Formula & Symmetry & System & Theory & Result \\
\hline
HfVGa & Imma & - & DFT (PBEsol) & softest optical mode frequency at q = 0 (negative if unstable) 109.3 cm^-1; total EPC strength λ 0.638; electron mean free path at 300 K 2.108 nm \\
ZrHf$_2$CN$_2$ & P3m1 & +1.5% [11$\bar{2}$0] uniaxial strain & DFT (PBEsol) & softest optical mode frequency at q = 0 (negative if unstable) 99.42 cm^-1 \\
HfBaN$_2$ & P4/nmm & - & r2SCAN meta-GGA & softest optical mode frequency at q = 0 (negative if unstable) 70.99 cm^-1; orientationally averaged electronic relative permittivity ε$_r$,∞ 6.490; n$_{avg}$ (long-wavelength limit, mean over directions) 2.548 \\
Ag2ZnSnS4 & I-42m & - & HSE06 hybrid DFT & softest optical mode frequency at q = 0 (negative if unstable) 49.58 cm^-1 \\